Computed values

| Formula | Space group | Theory | Result |
|---|---|---|---|
| Ag<sub>2</sub>BeGeO<sub>4</sub> | I-4 | r2SCAN's bands fitted to HSE06's (with spin-orbit coupling) | SOC-included HSE06 gap of the input bands 2.16 eV |
| InAuS | R-3m | DFT (PBEsol) | volume 23.7 Å3/atom |
| CaCdO<sub>2</sub> | P4/mmm | r2SCAN0 | total magnetic moment per atom 0.00 μB/atom |
| trigonal Zn4SSeTe2 | P3m1 | HSE06 hybrid DFT | electron effective mass m* 0.16 m_0 |